According to r2SCAN meta-GGA, L12 VPd$_3$ has a N(E) within ~0.4 eV of E$_F$ of 0.967 states/eV per atom, a spin polarization near the Fermi level of 58.35 % and a largest local magnetic moment (spin contribution) of 1.613 μB.